{"formula": "Mg6Rh2Pd", "sg": "P-3m1, No. 164", "xc": "r²SCAN", "mean Bader charge (Mg) [e]": 1.49, "mean Bader charge (Rh) [e]": -3.51, "mean Bader charge (Pd) [e]": -1.92}
{"formula": "Cu7V6O19", "sg": "P-1, No. 2", "xc": "r2SCAN+U shifted to the HSE06 gap", "refractive index at 589 nm (at 23° from b)": 3.89, "refractive index at 589 nm (at 32° from a)": 3.94, "refractive index at 589 nm (at 45° from c)": 4.63}
{"formula": "Sr2Au", "sg": "Cmce, No. 64", "case": "same cell size and shape as Ba2Au", "xc": "AM05", "remark": "doubtful: it relaxed to a cell whose proportions differ from the given one's by over 8%", "lowest optical phonon at the zone centre (negative if imaginary) [cm⁻¹]": 14.68}
{"formula": "Sr4Nb3O10", "sg": "I4/mmm, No. 139", "case": "u: 3.1, j: 0.0, double counting: following, bands: pbesol, kelvin: 600", "xc": "PBEsol+DMFT at 600 K with U = 3.1 eV and J = 0 eV", "magnetic ions' share of the states at the poorer edge of the gap by DMFT, taken as 0 if there is no gap or a wide band sets it [%]": 0.00}
{"formula": "La4Zr3O12", "sg": "P1, No. 1", "xc": "r²SCAN", "refractive indices for light polarised (at θ = 61° from z and φ = 52° from x)": 2.081, "refractive indices for light polarised (at θ = 44° from z and φ = 178° from x)": 2.112, "refractive indices for light polarised (at θ = 60° from z and φ = −56° from x)": 2.127}
{"formula": "CsHoCdTe3", "sg": "Cmcm", "case": "Cs on Cd's site", "xc": "r2SCAN+rVV10 with HSE06 band edges", "remark": "4f levels left out", "transition level above valence band (+1/0) [eV]": 0.41, "transition level below conduction band (+1/0) [eV]": 1.79}
{"formula": "Na2CeF6", "sg": "P321, No. 150", "xc": "r²SCAN", "electron mass (along c) [m_e]": 24}
{"formula": "YAsSe", "sg": "I4/mmm, No. 139", "xc": "r²SCAN", "permittivity at 633 nm (ε1)": -0.44, "permittivity at 633 nm (ε2)": 4.5}
{"formula": "MnPd3Ag4", "sg": "Immm, No. 71", "case": "ferromagnetic", "xc": "optB88-vdW", "density of states within about 0.4 eV of the Fermi level [states/eV per atom]": 0.325, "spin polarisation near the Fermi level [%]": -19.34, "largest spin moment on one atom [μB]": 4.012}
{"formula": "Nb2Re2S7Te", "sg": "Pm", "case": "+1% uniaxial strain along [010]", "xc": "MACE-MPA-0+D3(BJ) (machine-learned potential)", "energy relative to the unstrained cell [meV/atom]": 0.598, "uniaxial stress, positive in tension [GPa]": 1.002}
{"formula": "interface of AlSb0.8125As0.1875 with Ga0.4375Al0.5625Sb on GaSb(110)", "xc": "HSE06+SOC", "electron barrier from the first layer into the second [eV]": 0.017, "hole barrier from the first layer into the second [eV]": -0.310, "calculated first layer's gap [eV]": 1.489, "calculated second layer's gap [eV]": 1.196}
{"formula": "ZnInAlTe2Se2", "sg": "C2, No. 5", "xc": "r2SCAN+rVV10", "energy above hull [meV/atom]": 65, "cohesive energy [eV/atom]": 3.30, "density [g/cm³]": 5.14, "formation energy with spin-orbit coupling [eV/atom]": -0.655}
{"formula": "Zr6PdSe2", "sg": "P-62m, No. 189", "xc": "HSE06", "calculated band gap [eV]": 0.0}
{"formula": "TiCo2As2", "sg": "P-3m1", "xc": "PBEsol", "calculated band gap [eV]": 0.0}
{"formula": "Mg6SSe2Te3", "sg": "Pm, No. 6", "xc": "LDA", "hole mass (harmonic mean over directions) [m_e]": 0.668}
{"formula": "Sr3GeO5", "sg": "P4/ncc, No. 130", "case": "O-site N (NO), at (x, y, z) = (0.16, 0.58, 0.4), Wyckoff 16g", "xc": "r2SCAN with HSE06 band edges", "zero phonon line (electron capture at charge 0) [eV]": 3.15, "relaxation energy (electron capture at charge 0) [eV]": 1.02, "mean phonon energy (electron capture at charge 0) [meV]": 54, "lower bound on the Huang Rhys factor (electron capture at charge 0)": 19.1, "emission peak if radiative (electron capture at charge 0) [eV]": 2.13}